Computed values

BAl$_{4}$PAs$_{4}$ [Cm] by MACE-MPA-0 (machine-learned potential) -> volume of the conventional unit cell 421.7 Å³, number of atoms in the cell 20
GeNb$_{2}$O$_{7}$ [P$\bar{1}$] by r2SCAN+rVV10 -> volume of the conventional unit cell (Z = 2) 206.0 Å³
CsKLiSb [R3m] by HSE06 (remark: doubtful: two programs disagree under PBEsol) -> volume of the conventional unit cell (hexagonal axes, 12 atoms) 513.2 Å³, volume per atom 42.77 Å³
VNiGa$_{2}$ intermetallic [P4/mmm] by MACE-MPA-0 (machine-learned potential) -> volume of the conventional unit cell (Z = 1) 53.13 Å³
zirconium molybdenum carbide Zr$_{3}$MoC$_{4}$ [I4/mmm] by r2SCAN+SOC -> volume of the conventional unit cell (Z = 2) 196.2 Å³
barium phosphide Ba$_{2}$P [Fm$\bar{3}$m] by LDA -> volume of the conventional unit cell (12 atoms) 420.0 Å³
VRh$_{2}$Ir intermetallic [Ama2] by r2SCAN -> volume of the conventional unit cell (Z = 4) 216.5 Å³
VPtNi [Imm2] by PBE -> volume of the conventional unit cell (6 atoms) 78.87 Å³, volume per atom 13.14 Å³
magnesium cadmium silicide MgCdSi [Pm] by r2SCAN -> volume of the conventional unit cell 1646 Å³, number of atoms in the cell 78, volume per atom 21.10 Å³
mercury palladium fluoride HgPd$_{2}$F$_{6}$ [Pmn2$_{1}$] by r2SCAN -> volume of the conventional unit cell 269.5 Å³, number of formula units Z 2
SnSiO4 [Pnc2] by PBEsol -> volume of the conventional unit cell (12 atoms) 117.6 Å³
BaLuMn2O6 [P4/mmm] by PBEsol+U -> volume of the conventional unit cell 111.0 Å³, number of atoms in the cell 10
calcium copper telluride Ca$_{2}$Cu$_{2}$Te$_{3}$ [C2/m] by r2SCAN -> volume of the conventional unit cell 4123 Å³, number of formula units Z 22
cobalt platinum oxide CoPtO$_{3}$ [Fddd] by r2SCAN+U -> volume of the conventional unit cell 910.4 Å³, number of atoms in the cell 80
GaInZnSeS$_{2}$Te [P1] by PET-OMAD-S+D3(BJ) (machine-learned potential) -> volume of the conventional unit cell (7 atoms) 168.7 Å³
indium gallium aluminum nitride In$_{3}$GaAlN$_{5}$ [R3m] by LDA -> volume of the conventional unit cell (hexagonal axes) 402.3 Å³, number of formula units Z 3